According to r2SCAN+U, MnFeF₅ (Immm) has a volume of the conventional unit cell of 190.7 Å³ and a number of atoms in the cell of 14.

According to LDA, SrNi4Sn2 (I4/mcm) has a conventional cell volume of 449.4 Å³ and a number of formula units Z of 4.

At the r2SCAN level, NiMnN (P4/mmm) shows a unit cell volume of 30.21 Å³ and a number of atoms in the cell of 3.

According to PBE+D3, MgZn₃Se₄ (Cm) has a unit-cell volume of 380.1 Å³ and a number of formula units Z of 2.

According to MACE-MPA-0 (machine-learned potential), CsYbS₂ (P6₃/mmc) has a volume of the unit cell (8 atoms) of 247.6 Å³.

At the HSE06 level, Ag₄Sn (I4/m) shows a unit cell volume (10 atoms) of 187.6 Å³.

At the MACE-MPA-0 (machine-learned potential) level, SnZn3O4 (P3m1) shows a cell volume V (Z = 1) of 110.6 Å³.

At the r2SCAN level, CoNi₈Cu₆ (P3̄m1) shows a cell volume V of 326.4 Å³, a number of formula units Z of 2 and a volume per atom of 10.88 Å³.

At the PET-OMat-S (machine-learned potential) level, BiRuV2O6 (R3) (remark: not the ground state) shows a conventional cell volume (hexagonal axes) of 358.6 Å³ and a number of formula units Z of 3.

According to r2SCAN+U, Ba3PuTi2O9 (P-3m1) has a volume of the unit cell (15 atoms) of 211.6 Å³.

At the PBEsol level, TiPd (P4/nmm) shows a volume of the unit cell of 61.18 Å³ and a number of atoms in the cell of 4.

According to rev-vdW-DF2, WReO₆ (P4/mmm) has a volume of the unit cell (Z = 1) of 107.8 Å³ and a volume per atom of 13.47 Å³.

According to PBE+D3(BJ), Nb₄S₃Se₃Te₂ (P3m1) has a cell volume V of 254.1 Å³ and a number of atoms in the cell of 12.

At the PBE level, NbHfP (Pnma) shows a volume of the unit cell (12 atoms) of 206.4 Å³.

At the r2SCAN level, molybdenum diarsenide (C2/m) shows a unit-cell volume of 203.7 Å³ and a number of formula units Z of 4.

According to PBEsol, Ge₂Bi₂Te₅ (Cm) has a unit-cell volume of 563.7 Å³, a number of formula units Z of 2 and a volume per atom of 31.31 Å³.

At the LDA level, Al (Fm-3m) shows a volume of the unit cell of 62.54 Å³ and a number of atoms in the cell of 4.

According to r2SCAN, Rb₂Na₃IO₆ (C2/m) has a volume of the unit cell of 361.4 Å³ and a number of formula units Z of 2.

According to r2SCAN, barium titanium trisulfide (Cm) has a unit cell volume (30 atoms) of 696.0 Å³.

At the SevenNet-0 (machine-learned potential) level, Ge2Bi2SeSTe3 (Cm) shows a cell volume V (Z = 2) of 562.1 Å³.

At the r2SCAN+rVV10 level, Y₆Bi₅Te₇ (Pmm2) shows a conventional cell volume of 529.0 Å³ and a number of formula units Z of 1.

At the r2SCAN level, Y₄Ge₃Si (Pmm2) shows a unit cell volume of 179.7 Å³ and a number of atoms in the cell of 8.

At the PBEsol level, Nb₂W₃ (C2/m) shows a unit cell volume of 162.6 Å³ and a number of atoms in the cell of 10.

At the r2SCAN level, CuAu₃Zn₆ (P2₁/m) shows a volume of the conventional unit cell (Z = 2) of 294.8 Å³.